Calculated properties

Task: estimate the PBEsol result for NaMg2AlS4 (space group I-42m).
Answer: unit cell volume 359.5 Å³ and number of formula units Z 2

Q: What does r2SCAN give for TaCuLi2S4 (space group P-42m, no. 111)?
A: The unit cell volume is 202.2 Å³ and the number of atoms in the cell is 8.

Task: estimate the r2SCAN result for ZnGdCsO3 (space group Cmcm, no. 63).
Answer: unit cell volume 445.7 Å³ and number of atoms in the cell 24

Q: What does LDA give for Al4Te2SeS (space group R3m, no. 160)?
A: The unit cell volume (hexagonal axes, 24 atoms) is 622.1 Å³.

Q: What does HSE06+D3 give for ordered Sn0.5Ge0.5 (space group P63mc, no. 186)?
A: The unit cell volume is 110.5 Å³ and the number of atoms in the cell is 4.

Q: What does PBEsol give for MnFeNi2 (space group Pmmm) (remark: not the ground state)?
A: The unit cell volume (Z = 1) is 42.77 Å³.

Q: What does r2SCAN give for Cu5Co3 (space group Pmmm, no. 47)?
A: The unit cell volume (Z = 1) is 89.84 Å³.

Q: What does rev-vdW-DF2 give for WSnTe4 (space group P-6m2, no. 187)?
A: The unit cell volume (6 atoms) is 170.6 Å³.

Task: estimate the PBE result for LuSF (space group P213, no. 198).
Answer: unit cell volume 219.6 Å³ and number of formula units Z 4

Task: estimate the PBEsol result for TaAlK4Cl12 (space group R-3m, no. 166).
Answer: unit cell volume (hexagonal axes) 1426 Å³ and number of atoms in the cell 54

Task: estimate the MACE-MPA-0 (machine-learned potential) result for PuSi2 (space group P6/mmm) (remark: not the ground state).
Answer: unit cell volume 55.57 Å³, number of formula units Z 1 and volume per atom 18.52 Å³

Q: What does MACE-MPA-0 (machine-learned potential) give for MnNbP2 (space group P-3m1)?
A: The unit cell volume is 56.96 Å³ and the number of formula units Z is 1.

Task: estimate the r2SCAN+D4 result for O (space group Fmmm, no. 69).
Answer: unit cell volume (8 atoms) 117.3 Å³

Task: estimate the LDA result for AgPCO (space group P21/m, no. 11).
Answer: unit cell volume (Z = 2) 142.0 Å³ and volume per atom 17.75 Å³

Q: What does PET-OMat-S (machine-learned potential) give for Ga2Mg2Ca (space group I4/mmm, no. 139)?
A: The unit cell volume is 229.8 Å³ and the number of atoms in the cell is 10.

Q: What does PBE give for Bi2InTl (space group P4/mmm, no. 123)?
A: The unit cell volume (Z = 1) is 125.5 Å³.

Task: estimate the LDA result for NiLiPO4 (space group Pnma, no. 62).
Answer: unit cell volume 258.2 Å³ and number of formula units Z 4

Task: estimate the LDA result for SnPb2F8 (space group C2/m, no. 12).
Answer: unit cell volume 342.6 Å³ and number of atoms in the cell 22

Q: What does r2SCAN give for CaNi2O4 (space group I41/a)?
A: The unit cell volume is 315.9 Å³ and the number of formula units Z is 4.

Q: What does r2SCAN give for La4ZnCd2HgSi4 (space group C2)?
A: The unit cell volume is 586.8 Å³ and the number of formula units Z is 2.

Task: estimate the revPBE result for GaBP2 (space group P-4m2).
Answer: unit cell volume 65.45 Å³, number of formula units Z 1 and volume per atom 16.36 Å³

Q: What does LDA give for Sn2CGe (space group R3m)?
A: The unit cell volume (hexagonal axes) is 261.6 Å³ and the number of formula units Z is 3.

Q: What does PET-OMat-S (machine-learned potential) give for CoIrRu (space group P3m1, no. 156)?
A: The unit cell volume (Z = 2) is 79.17 Å³.

Task: estimate the r2SCAN result for SnAu2Mg3 (space group P4/mmm, no. 123).
Answer: unit cell volume 117.2 Å³ and number of formula units Z 1

Task: estimate the r2SCAN result for Mn7Co (space group Im-3m).
Answer: unit cell volume 222.7 Å³ and number of formula units Z 2

Task: estimate the HSE03 result for FeSi-type SnRh.
Answer: unit cell volume 135.6 Å³, number of atoms in the cell 8 and volume per atom 16.95 Å³

Task: estimate the r2SCAN result for Ni2HfSc (space group Cmmm, no. 65).
Answer: unit cell volume (Z = 2) 125.5 Å³

Task: estimate the PBEsol result for CuCsCl3 (space group C2221, no. 20).
Answer: unit cell volume (40 atoms) 1030 Å³

Task: estimate the MACE-MPA-0+D3(BJ) (machine-learned potential) result for SnTi2Ba3O9 (space group Pmm2, no. 25).
Answer: unit cell volume (15 atoms) 202.2 Å³

Task: estimate the r2SCAN result for Cs3SbS3 (space group R3m, no. 160).
Answer: unit cell volume (hexagonal axes, 21 atoms) 800.8 Å³

Q: What does PET-OMat-S (machine-learned potential) give for PtNi2 (space group I4/mmm)?
A: The unit cell volume is 75.18 Å³, the number of formula units Z is 2 and the volume per atom is 12.53 Å³.

Q: What does r2SCAN+rVV10 give for AlNb4Te4 (space group Pbam)?
A: The unit cell volume is 948.6 Å³ and the number of formula units Z is 4.